Computed values

Formula, Space group, System, Method, Remark, Substitutional energy [eV]
Ti8Nb2CrSb5, C2, "Sn substituting for Sb (next to 2 Nb and 8 Ti), 1 in 10", HSE06 hybrid DFT, -, 0.69
tetragonal MoMnFeAl, "P4mm, #99", "copper-on-manganese substitution, 1 out of 8", MACE-MPA-0 (machine-learned potential), -, 0.55
rhombohedral SrHgO2, "R-3m, #166", "bismuth-on-mercury substitution, 1 out of 7", WC, doubtful: it includes the strain energy of another functional's geometry, 0.25
Ta2W2S7Te, P3m1, "Bi substituting for S (site 5 of 7), 1 in 21", DFT-LDA, doubtful: it includes the strain energy of another functional's geometry, 2.01
tetragonal hafnium disulfide, "I41/amd, #141", "phosphorus-on-sulfur substitution, 1 out of 16", r2SCAN meta-GGA, doubtful: it includes the strain energy of another functional's geometry, 3.05
orthorhombic Sc2Pt5Ge, "Pbam, #55", "zirconium-on-scandium substitution, 1 out of 8", DFT (PBEsol), -, 0.66
Pb2TiNbO6, Fm-3m, "Bi substituting for Pb, 1 in 8", rVV10, doubtful: it includes the strain energy of another functional's geometry, 2.11
cubic MnCo2Sn, "Fm-3m, #225", "iron-on-cobalt substitution, 1 out of 16", MACE-MPA-0 (machine-learned potential), -, 0.46
Sn3PtS3Se5, P3m1, "Zr substituting for Pt, 1 in 4", r2SCAN+rVV10, -, -2.96
hexagonal molybdenum phosphide, -, "ruthenium-on-molybdenum substitution, 1 out of 27", r2SCAN+SOC, doubtful, 0.85
hexagonal La4MnOSe6, "P63mc, #186", "strontium-on-lanthanum substitution (site 1 of 2), 1 out of 8", DFT (PBEsol), -, 1.19
rhombohedral Ga4Al2BP7, "R3m, #160", "cadmium-on-gallium substitution (site 4 of 4), 1 out of 16", r2SCAN+rVV10, doubtful: it includes the strain energy of another functional's geometry, 1.93
triclinic V3S5, "P-1, #2", "hafnium-on-vanadium substitution (site 2 of 4), 1 out of 12", PET-OMat-S (machine-learned potential), -, -1.57
A15 Mo3Ir, -, "titanium-on-molybdenum substitution, 1 out of 24", MACE-MPA-0 (machine-learned potential), -, -0.89
hexagonal Mg3RuPd2Sn3, "P-62m, #189", "gallium-on-tin substitution, 1 out of 9", PET-MAD-S 1.6 (machine-learned potential), -, -0.05
CoCu3Al4, P4/mmm, "Zn substituting for Al (next to 6 Al and 8 Cu), 1 in 16", r2SCAN meta-GGA, -, 0.01
hexagonal Hf5Sn3, "P63/mcm, #193", "zirconium-on-hafnium substitution (8-fold site), 1 out of 20", DFT (PBEsol), -, -0.26
orthorhombic BTO, "C2221, #20", "calcium-on-barium substitution (site 1 of 2), 1 out of 6", MACE-MPA-0 (machine-learned potential), -, 0.28
trigonal In6TeS3Se2, "P3m1, #156", "oxygen-on-sulfur substitution (site 2 of 3), 1 out of 9", vdW-DF2, doubtful: it includes the strain energy of another functional's geometry, -0.84
orthorhombic NbPt2, "Immm, #71", "lead-on-niobium substitution, 1 out of 9", HSE06 hybrid DFT, doubtful: it includes the strain energy of another functional's geometry, 3.17
sanmartinite (zinc tungstate), -, "tin-on-zinc substitution, 1 out of 4", DFT (PBEsol), -, 1.33
hexagonal WAl5, "P6322, #182", "molybdenum-on-tungsten substitution, 1 out of 6", TPSS, doubtful: it includes the strain energy of another functional's geometry, -0.52
monoclinic Ag3In, "C2/m, #12", "tin-on-indium substitution, 1 out of 8", DFT (PBEsol), -, 0.19
hexagonal Ca5Sb3, "P63/mcm, #193", "indium-on-antimony substitution, 1 out of 12", HSE06 hybrid DFT, -, 1.88